Simulation summary

| compound | symmetry | theory | remark | result |
|---|---|---|---|---|
| HfPd2Au | I4/mmm, no. 139 | HSE06 | - | unit-cell volume (8 atoms) 132.0 Å³ |
| La3YO4Cl4 | I4mm | MACE-MPA-0 (machine-learned potential) | - | cell volume 459.0 Å³; number of atoms in the cell 24; volume per atom 19.13 Å³ |
| indium trihydride | R-3c, no. 167 | r²SCAN | - | cell volume V (hexagonal axes) 288.7 Å³; number of formula units Z 6; volume per atom 12.03 Å³ |
| BC2N | P-6m2, no. 187 | r2SCAN+rVV10 | - | conventional cell volume 34.60 Å³; number of atoms in the cell 4 |
| Cu6SnWS8 | F-43m, no. 216 | B3LYP+SOC | - | cell volume (Z = 4) 1371 Å³; volume per atom 21.42 Å³ |
| eta-Fe5Si3 | - | PBE | - | unit cell volume (Z = 2) 181.8 Å³ |
| RbPBr6 | C2/m, no. 12 | PBEsol | - | cell volume V 537.0 Å³; number of atoms in the cell 16; volume per atom 33.56 Å³ |
| Ti2Mn2NiRuAl2 | P-4m2, no. 115 | MACE-MPA-0 (machine-learned potential) | - | unit cell volume 107.2 Å³; number of atoms in the cell 8; volume per atom 13.40 Å³ |
| Bi2Se | P-3m1, no. 164 | r2SCAN+rVV10 | - | conventional cell volume 573.5 Å³; number of atoms in the cell 18; volume per atom 31.86 Å³ |
| CuAl4 | I4/mmm | PET-MAD-S 1.6 (machine-learned potential) | - | unit cell volume (10 atoms) 147.7 Å³ |
| PbCuOS | Pmmm, no. 47 | PBE | - | cell volume 73.62 Å³; number of formula units Z 1 |
| strontium hexaboride | Pm-3m, no. 221 | B3LYP | - | cell volume V (Z = 1) 74.06 Å³ |
| Y2Cu2Ge | C2/m | PBEsol | - | unit cell volume 189.4 Å³; number of formula units Z 2 |
| Ba3ZnPtO6 | R-3c | r²SCAN | - | cell volume V (hexagonal axes, Z = 6) 1019 Å³ |
| RbK2Cd3Sb3 | R32, no. 155 | HSEsol | - | unit cell volume (hexagonal axes) 953.1 Å³; number of atoms in the cell 27; volume per atom 35.30 Å³ |
| Ca2AuO2I | R-3m, no. 166 | r²SCAN | - | unit cell volume (hexagonal axes, 18 atoms) 388.6 Å³ |
| Th2Si | I4/mcm, no. 140 | r2SCAN+SOC | - | conventional cell volume 326.5 Å³; number of formula units Z 4; volume per atom 27.21 Å³ |
| ψ-Au3In2 | - | r²SCAN | - | unit cell volume (Z = 1) 106.0 Å³ |
| Hg2Cd | I4/mmm, no. 139 | MACE-MPA-0 (machine-learned potential) | doubtful: it relaxed to a cell whose proportions differ from the given one's by over 8% | unit cell volume 153.8 Å³; number of atoms in the cell 6 |
| YScNi2Ga10 | Pmmm, no. 47 | PET-OMat-S (machine-learned potential) | - | cell volume V (14 atoms) 240.0 Å³; volume per atom 17.14 Å³ |
| InAl3As4 | Pc, no. 7 | r²SCAN | - | cell volume 386.0 Å³; number of formula units Z 2 |
| Ta3TiMo2Pt2 | I4mm, no. 107 | HSEsol | - | unit cell volume (16 atoms) 256.1 Å³ |
| PbPdPt2O6 | Cmmm, no. 65 | GAM | - | unit-cell volume (Z = 2) 264.4 Å³ |
| Ta2V2C3 | P-1, no. 2 | r²SCAN | - | unit cell volume (7 atoms) 79.24 Å³; volume per atom 11.32 Å³ |